DFT results

- aluminum monoselenide (P6̄m2, #187): r2SCAN ordinary refractive index 2.538, n (E ∥ c) 2.224
- sphalerite zinc selenide: MS2 lattice constant a 5.644 Å [measured: a = 5.668 Å (300 K)]